formula  functional  elastic constant C46 [GPa]
α-sodium trioxovanadate(V)  DFT-r2SCAN  -3.5